DFT results

## Ag4ICl3 (space group I-42m)
HSE06 results
computed band gap: 2.6 eV

## FeMg<sub>2</sub>Y<sub>2</sub> (space group I4/mmm)
r2SCAN results
computed band gap: 0.0 eV

## CrGdO<sub>6</sub>Te (space group P-31c)
r2SCAN results
computed band gap: 2.8 eV

## alpha-SeSn, on the r2SCAN+rVV10 structure
an optimally tuned hybrid with spin-orbit coupling results
computed band gap: 1.0 eV
expt.: band gap = 0.9 eV (orthorhombic)